Simulation summary

According to r2SCAN, SrY2Ag2Al7 (space group R-3m) has an energy above hull of 0.0 meV/atom, a cohesive energy of 3.88 eV/atom, a states at Fermi level of 0.41 per eV per atom, an unenhanced Sommerfeld coefficient of 11.6 mJ/(mol K²) and a density of 4.61 g/cm³.
At the PBEsol+DMFT level, Rh$_{4}$NiSi$_{2}$ (space group R$\bar{3}$m) shows an electronic heat capacity coefficient γ of 16.800 mJ/(mol K²).